When a missing N atom ($\mathrm{v_{N}}$) in Zr$_3$O$_3$N$_2$ [Cm, No. 8] (Wyckoff position 2a (0.56, 0, 0.36)) is calculated with r2SCAN with HSE06 band edges (remark: further charges may be stable), the PL FWHM (300 K, electron capture, initial charge +3) is 0.54 eV.
When P vacancy in Nb2PS10 [P21212] is calculated with r2SCAN+rVV10 with HSE06 band edges (remark: further charges may be stable), the PL FWHM (300 K, electron capture, initial charge 0) is 0.25 eV.
We ran r2SCAN with HSE06 band edges on interstitial Hf in Hf2N2S [Immm] (remark: further charges may be stable) and found that its PL FWHM (300 K, electron capture, initial charge +3) is 0.34 eV.
When antisite Li on the Sr sublattice ($\mathrm{Li_{Sr}}$) in Li$_2$SrGeS$_4$ [I$\bar{4}$2m, No. 121] is calculated with r2SCAN with HSE06 band edges, the PL FWHM (300 K, electron capture, initial charge 0) is 0.45 eV.
When Al at the Ti position ($\mathrm{Al_{Ti}}$) in SrTiSiO$_5$ [C2/c, No. 15] is calculated with r2SCAN with HSE06 band edges, the PL FWHM (300 K, electron capture, initial charge 0) is 0.82 eV.
We ran r2SCAN with HSE06 band edges on a missing O atom ($\mathrm{v_{O}}$) in Sr$_2$Sc$_2$(B$_2$O$_5$)(BO$_3$)$_2$ [P$\bar{1}$, No. 2] (on the 2i (0.04, 0.24, 0.56) site) and found that its spectral width of the emission at T = 300 K (h⁺ capture, initial q = 0) is 0.91 eV.
We ran r2SCAN with HSE06 band edges on vanadium at the In position in In$_2$MoO$_6$ [P4$_2$/mnm, No. 136] (remark: further charges may be stable; Its formation energy is below zero at every Fermi level, so either the crystal takes up this defect in bulk, or a competing phase that would limit it isn't listed) and found that its spectral width of the emission at T = 300 K (h⁺ capture, initial q = +1) is 0.56 eV.
We ran r2SCAN with HSE06 band edges on As on S's site in InPS4 [I-4] and found that its spectral width of the emission at T = 300 K (h⁺ capture, initial q = -1) is 0.37 eV.
We ran r2SCAN with HSE06 band edges on a B interstitial ($\mathrm{B_{i}}$) in dicalcium hexaborate [P2$_1$/c, No. 14] (remark: further charges may be stable) and found that its PL FWHM (300 K, electron capture, initial charge +3) is 1.04 eV.
We ran r2SCAN+rVV10 with HSE06 band edges on Zr at the La position ($\mathrm{Zr_{La}}$) in La$_2$MgZnTe$_5$ [Cmc2$_1$, No. 36] (Wyckoff position 4a (0, 0.13, 0.38)) and found that its spectral width of the emission at T = 300 K (h⁺ capture, initial q = 0) is 0.25 eV.
When C at the N position ($\mathrm{C_{N}}$) in chalcopyrite beryllium silicon nitride [I$\bar{4}$2d, No. 122] is calculated with r2SCAN with HSE06 band edges, the PL FWHM (300 K, electron capture, initial charge 0) is 0.68 eV.
When Be vacancy in Zn2BeO3 [Imm2] is calculated with r2SCAN with HSE06 band edges, the PL FWHM (300 K, electron capture, initial charge -1) is 0.51 eV.
We ran r2SCAN with HSE06 band edges on an O interstitial ($\mathrm{O_{i}}$) in BaAl$_4$O$_7$ [Pmn2$_1$, No. 31] (remark: further charges may be stable) and found that its PL FWHM (300 K, electron capture, initial charge -1) is 1.01 eV.
We ran r2SCAN+rVV10 with HSE06 band edges on a missing In atom ($\mathrm{v_{In}}$) in InSiTe$_3$ [C2/m, No. 12] (remark: further charges may be stable) and found that its spectral width of the emission at T = 300 K (h⁺ capture, initial q = 0) is 0.28 eV.
When Co at the Mg position ($\mathrm{Co_{Mg}}$) in ordered KMgAs$_{0.5}$P$_{0.5}$ [P4mm, No. 99] is calculated with r2SCAN+rVV10 with HSE06 band edges, the spectral width of the emission at T = 300 K (h⁺ capture, initial q = -1) is 0.32 eV.
We ran r2SCAN with HSE06 band edges on Si at the Ga position ($\mathrm{Si_{Ga}}$) in Sc$_3$Ga$_5$O$_{12}$ [Ia$\bar{3}$d, No. 230] (24d site (0.38, 0, 0.25)) (remark: further charges may be stable) and found that its spectral width of the emission at T = 300 K (h⁺ capture, initial q = 0) is 0.59 eV.
When Li at the Mg position ($\mathrm{Li_{Mg}}$) in ordered Mg$_{0.75}$Zn$_{0.25}$Se [P$\bar{4}$3m, No. 215] is calculated with r2SCAN+rVV10 with HSE06 band edges (remark: further charges may be stable), the PL FWHM (300 K, electron capture, initial charge 0) is 0.45 eV.
We ran r2SCAN+rVV10 with HSE06 band edges on a missing Cd atom ($\mathrm{v_{Cd}}$) in ordered Mg$_{0.5}$Cd$_{0.25}$Zn$_{0.25}$Se [I$\bar{4}$2m, No. 121] and found that its PL FWHM (300 K, electron capture, initial charge -1) is 0.39 eV.
When Ru on Al's site in wurtzite AlN [P63mc] is calculated with DFT-HSE06, the PL FWHM (300 K, electron capture, initial charge +1) is 0.64 eV.
We ran r2SCAN with HSE06 band edges on a Mg interstitial ($\mathrm{Mg_{i}}$) in MgGaF$_5$ [C222$_1$, No. 20] (remark: further charges may be stable) and found that its spectral width of the emission at T = 300 K (h⁺ capture, initial q = +1) is 0.98 eV.
We ran DFT-HSE06 on a Ni interstitial defect ($\mathrm{Ni_{i}}$) in corundum (alumina) and found that its spectral width of the emission at T = 300 K (h⁺ capture, initial q = +1) is 0.86 eV.
When a missing Al atom ($\mathrm{v_{Al}}$) in InAlO$_3$ [P6$_3$/mmc, No. 194] is calculated with r2SCAN with HSE06 band edges (remark: further charges may be stable), the PL FWHM (300 K, electron capture, initial charge 0) is 0.47 eV.
We ran r2SCAN with HSE06 band edges on Mg vacancy in Ca2Mg(PO4)2·2H2O [P-1] (remark: further charges may be stable) and found that its PL FWHM (300 K, electron capture, initial charge -1) is 1.11 eV.
We ran r2SCAN+rVV10 with HSE06 band edges on Ni at the Ga position ($\mathrm{Ni_{Ga}}$) in InGaAlSb$_3$ [Imm2, No. 44] and found that its spectral width of the emission at T = 300 K (h⁺ capture, initial q = -2) is 0.18 eV.
When H vacancy in Na2Ca3B5O8(SO4)2(OH)2Cl [C2/c] is calculated with r2SCAN with HSE06 band edges, the PL FWHM (300 K, electron capture, initial charge 0) is 0.98 eV.
We ran r2SCAN with HSE06 band edges on Mg at the Al position ($\mathrm{Mg_{Al}}$) in Zn$_3$GaAlSe$_6$ [R3, No. 146] (remark: further charges may be stable) and found that its PL FWHM (300 K, electron capture, initial charge 0) is 0.38 eV.
We ran r2SCAN+rVV10 with HSE06 band edges on Zr at the Sc position ($\mathrm{Zr_{Sc}}$) in scandium oxychloride [Pmmn, No. 59] and found that its spectral width of the emission at T = 300 K (h⁺ capture, initial q = 0) is 0.60 eV.
We ran r2SCAN with HSE06 band edges on interstitial O in calcium ferrite-type MgAl2O4 [Pnma] (remark: further charges may be stable) and found that its spectral width of the emission at T = 300 K (h⁺ capture, initial q = -2) is 0.95 eV.
We ran r2SCAN with HSE06 band edges on C at the N position ($\mathrm{C_{N}}$) in BeGeN$_2$ [Pna2$_1$, No. 33] (Wyckoff position 4a (0.09, 0.63, 0.39)) and found that its PL FWHM (300 K, electron capture, initial charge 0) is 0.65 eV.
We ran r2SCAN with HSE06 band edges on Nb at the Hf position ($\mathrm{Nb_{Hf}}$) in hafnium germanate [I4$_1$/a, No. 88] and found that its spectral width of the emission at T = 300 K (h⁺ capture, initial q = 0) is 0.63 eV.
When Zr at the Ge position ($\mathrm{Zr_{Ge}}$) in ordered GeSe$_{0.75}$S$_{0.25}$ [P$\bar{1}$, No. 2] (on the 2i (0.24, 0.62, 0.62) site) is calculated with DD-RSH-CAM (remark: further charges may be stable), the PL FWHM (300 K, electron capture, initial charge +2) is 0.25 eV.
When a Ta interstitial defect ($\mathrm{Ta_{i}}$) in α-silicon nitride is calculated with r2SCAN with HSE06 band edges (remark: further charges may be stable), the PL FWHM (300 K, electron capture, initial charge +2) is 0.51 eV.